With r2SCAN, we obtain for Ba3Pt2O9 in R-3c, No. 167 an electronic density of states N(E_F) with SO coupling of 0.46 per eV per atom.

Calculations on Na2CrHfS4 in P2/m, No. 10 with r2SCAN yield an electronic density of states N(E_F) with SO coupling of 0.27 per eV per atom and a spin-orbit-corrected cohesive energy E_coh of 4.40 eV per atom.

With r2SCAN, we obtain for ZrIrPdIn in F-43m, No. 216 an electronic density of states N(E_F) with SO coupling of 0.57 per eV per atom.

With r2SCAN, we obtain for ordered Zr0.5Ti0.5Sb0.5P0.5 in P-6m2, No. 187 an electronic density of states N(E_F) with SO coupling of 0.30 per eV per atom.

With r2SCAN, we obtain for BaLaAu10 in Pmmm, No. 47 an electronic density of states N(E_F) with SO coupling of 0.45 per eV per atom.

Calculations on ordered SrPt2Ga0.5Al1.5 in P-4m2, No. 115 with r2SCAN yield an electronic density of states N(E_F) with SO coupling of 0.44 per eV per atom.

With r2SCAN, we obtain for Ba2Ir2Ga2B in C2/m, No. 12 an electronic density of states N(E_F) with SO coupling of 0.56 per eV per atom.

With r2SCAN, we obtain for Ba2Au7Al12 in P-6 an electronic density of states N(E_F) with SO coupling of 0.32 per eV per atom.